| compound | symmetry | method | result |
|---|---|---|---|
| AgCd₂BSe₄ | I-4 | r²SCANh | unit cell volume (16 atoms) 380.0 Å³; volume per atom 23.75 Å³ |
| TbCuS₂ | P2₁/c | r2SCAN | unit cell volume 298.4 Å³; number of atoms in the cell 16 |
| V3W2 | Fmmm | GAM | unit cell volume 287.3 Å³; number of formula units Z 4 |
| hexagonal chromium disilicide | - | PET-MAD-S 1.6 (machine-learned potential) | unit cell volume 104.9 Å³; number of formula units Z 3 |
| LuTaC₂ | P4/mmm | r²SCAN+rVV10 | unit cell volume 48.68 Å³; number of atoms in the cell 4 |
| Pt₃Ga | I4/mcm | PBEsol | unit cell volume 236.0 Å³; number of atoms in the cell 16 |
| Cd₆S₅Te | P3m1 | PBEsol | unit cell volume (12 atoms) 314.7 Å³; volume per atom 26.22 Å³ |
| Y₅GaSe₄ | I4/m | r2SCAN | unit cell volume 489.0 Å³; number of atoms in the cell 20; volume per atom 24.45 Å³ |